First-principles data

ZnPd2PtO6 [Cmmm, no. 65]; r2SCAN with spin–orbit coupling (remark: The undoped crystal's own electrons and holes change the coefficient by 10 μV/K or more up to 10²⁰ per cm³ at 300 K, up to 10²¹ at 600 K and up to 10²¹ at 900 K, and the second set's often at heavier doping and lower temperature too. Those values hang on the overlap, and on giving electrons and holes the same relaxation time. r2SCAN can close a real gap); intrinsic S_aa(300 K): -152 μV K⁻¹; intrinsic S_aa(600 K): -198 μV K⁻¹; intrinsic S_aa(900 K): -214 μV K⁻¹; intrinsic Seebeck coefficient along the b axis at room temperature: -160 μV K⁻¹; intrinsic Seebeck coefficient along the b axis at 600 K: -175 μV K⁻¹; intrinsic Seebeck coefficient along the b axis at 900 K: -199 μV K⁻¹
antiperovskite Sr3PbO; HSE06; calculated smallest valence-to-conduction band separation at the same k-point: 0.15 eV; calculated band gap in the presence of spin-orbit coupling: 0.00 eV
Eu2PI [R-3m, no. 166], (10-11)-oriented surface, Eu-terminated, with P beneath; r2SCAN+rVV10; vacuum work function: 2.56 eV
AgBiCdF6 [P-6]; r2SCAN with spin–orbit coupling; spin splitting of the valence band: 140 meV; SOC-induced conduction-band spin splitting: 19 meV; spin-splitting coefficient α for conduction electrons: 0.20 eV Å
Y2NpPuO8 [Pmmm, no. 47]; r2SCAN; hull distance: 26 meV atom⁻¹; E_coh: 6.77 eV/atom; theoretical density: 8.67 g/cm^3; formation energy E_f calculated with spin–orbit coupling (SOC): -3.582 eV/atom
trigonal SiO2(10-10) covered by orthorhombic Hf3AlN(021), fit 2; r2SCAN+rVV10 with HSE06 band edges (remark: this method failed a lab check: a barrier's change between two metals on one substrate); φ_Bn: 2.45 eV; φ_Bp: 5.41 eV
Ca3Cu2O5 [Immm, no. 71], (001)-oriented surface, O-terminated, with Ca beneath; r2SCAN; change in distance of the outermost O atoms from the slab midplane on relaxation: 0.00 Å
La4In2Se7 [P21/m, no. 11]; HSE06; calculated smallest valence-to-conduction band separation at the same k-point: 1.57 eV
SnSiSe3 [Ibam, no. 72], (310)-oriented surface; r2SCAN+rVV10 (remark: perhaps lowered by a distortion); specific surface energy: 0.16 J/m2
ScMnOs [Cmcm, no. 63]; r2SCAN; net magnetization: 0.05 Bohr magnetons per atom
Au2SnBi [Pmmn, no. 59]; r2SCAN+rVV10; modulus of elasticity in shear: 20.9 GPa; E-modulus: 58.4 GPa; Poisson ratio: 0.39; theoretical density: 12.5 g/cm^3; bulk modulus: 92.1 GPa; universal elastic anisotropy index: 1.4
Ca3Nb4O12F2 [R-3m, no. 166]; G₀W₀@r2SCAN, before the exciton; calculated G0W0 band gap without excitonic effects: 4.43 eV
Sr2NbN3 [C2/c]; HSE06; ion-clamped dielectric constant: 5.27; n: 2.30; birefringence Δn: 0.064; reflectivity below the band gap: 0.155; electronic polarisability: 14.9 Å³ per formula unit
filled skutterudite PrRu4P12; r2SCAN+D3; formation enthalpy: -0.79 eV/atom
SrScPt2 [R-3m, no. 166]; r2SCAN; unscreened Drude ħω_p: 3.62 eV; smallest principal value of unscreened ħω_p: 3.51 eV; lowest plasmon energy: 9.33 eV; solar energy absorption of an opaque layer: 47 %; daylight transmittance of a 10 nm film: 23 %; spectral width of the hyperbolic regime: 0.00 eV
BaPt2SnSb [P4/nmm]; r2SCAN; bare plasma frequency ω_pl: 4.55 eV; root mean square (RMS) electron velocity on the Fermi surface: 6.31 ×10⁵ m/s; ρλ: 16.2 ×10⁻¹⁶ Ω m²; lowest Drude plasma frequency: 3.74 eV; ω_p,max: 4.91 eV; resistivity scaling figure of merit ρλ for the best axis: 13.4 ×10⁻¹⁶ Ω m²
CsNaZn2P2 [P4mm, no. 99]; r2SCAN; effective mass of electrons: 0.20 m₀
GaAl3N4 [Cm, no. 8]; r2SCAN; total (electronic + ionic) dielectric constant: 8.6
Ca6HfO8 [Fm-3m, no. 225], Hf antisite on the Ca site (Hf_{Ca}); HSE06; (+/2+) defect level above the top of the valence band: 5.17 eV; (+/2+) defect level below the bottom of the conduction band: 0.67 eV; (0/+) defect level above the top of the valence band: 5.64 eV; (-/0) defect level above the top of the valence band: 5.68 eV
Ag4SiO4 [P42/n], Si vacancy, in equilibrium with the phases into which the crystal would decompose; r2SCAN with HSE06 band edges (remark: further charges may be stable); E_form (E_F at midgap): 3.65 eV
In0.3125Al0.6875As0.25Sb0.75/InAs0.4375P0.25Sb0.3125 interface, pseudomorphic on GaSb(001); HSE06 with spin–orbit coupling; ΔE_c (InAs0.4375P0.25Sb0.3125 relative to In0.3125Al0.6875As0.25Sb0.75): -1.119 eV; ΔE_v (In0.3125Al0.6875As0.25Sb0.75 relative to InAs0.4375P0.25Sb0.3125): -0.009 eV; calculated band gap of In0.3125Al0.6875As0.25Sb0.75: 1.292 eV
Mg3ZrTi2N6 [C2/m, no. 12], N vacancy (V_{N}), 8j site at (0.25, 0.17, 0.27); r2SCAN with HSE06 band edges (remark: further charges may be stable; By its imaginary polar vibration the perfect crystal would distort at 0 K, and these numbers are for the undistorted form); number of singly occupied orbitals in the +3 charge state: 0.00; number of singly occupied orbitals in the +2 charge state: 1; number of singly occupied orbitals in the +1 charge state: 0.00
FeNi [C2/m], (20-1) surface, ending in Ni over Fe; r2SCAN; half the trace of the surface stress tensor (tensile positive): 1.9 N/m
MnNbZn4 [F-43m, no. 216], at the lattice parameters of TiNbZn4; r2SCAN; calculated bandgap energy: 0.00 eV